We ran DFT-PBEsol on wurtzite HgTe and found that its unit cell volume (4 atoms) is 138.2 Å³.

When Cs2MnRhS4 [C2/c, No. 15] is calculated with r²SCAN+rVV10, the unit cell volume (32 atoms) is 888.3 Å³.

When NbV2O7 [Pa-3, No. 205] is calculated with DFT (r2SCAN), the unit cell volume is 668.8 Å³ and the number of atoms in the cell is 40.

We ran GFN1-xTB (tight binding) on Ge3Sn [P-4m2] and found that its unit cell volume is 104.3 Å³ and its number of formula units Z is 1.

When 3R-WS2 [R3m] is calculated with r²SCAN+rVV10, the unit cell volume (hexagonal axes) is 163.1 Å³ and the number of atoms in the cell is 9.

We ran DFT (r2SCAN) on β-InGaO3 and found that its unit cell volume is 246.8 Å³, its number of atoms in the cell is 20 and its volume per atom is 12.34 Å³.

When VNbC2 [P-6m2, No. 187] is calculated with DFT-PBEsol, the unit cell volume (4 atoms) is 46.92 Å³.

When LaRhBi [Pnma, No. 62] is calculated with DFT (r2SCAN), the unit cell volume is 296.6 Å³, the number of atoms in the cell is 12 and the volume per atom is 24.72 Å³.

When Fe2Ge3Si [Fmm2] is calculated with PET-OMat-S (machine-learned potential), the unit cell volume is 336.2 Å³ and the number of formula units Z is 4.

When C16H23N3O6 [P1, No. 1] is calculated with r²SCAN+rVV10, the unit cell volume (Z = 1) is 402.2 Å³ and the volume per atom is 8.380 Å³.

We ran DFT (r2SCAN) on In4P2AsSb [Pmm2, No. 25] and found that its unit cell volume (8 atoms) is 229.0 Å³.

We ran PET-OMAD-S (machine-learned potential) on CaV2O6 [C2/m] and found that its unit cell volume is 259.4 Å³ and its number of formula units Z is 2.